Computed values

## Ca3 Cr2 O12 Si3 (space group Ia-3d, cubic)
HSE06 results
cell volume (160 atoms): 1728 Å³
volume per atom: 10.80 Å³

## TaB2PO8 (space group R3)
r2SCAN+rVV10 results
cell volume (hexagonal axes, 108 atoms): 1646 Å³
volume per atom: 15.24 Å³